According to DFT (r2SCAN), In6PAs5 [Pm, No. 6] has a conventional cell volume of 336.2 Å³, a number of atoms in the cell of 12 and a volume per atom of 28.02 Å³.